Calculated properties

Task: estimate the PBEsol result for Zn7SeS5Te (Cm).
Answer: cell volume V 580.7 Å³ and number of formula units Z 2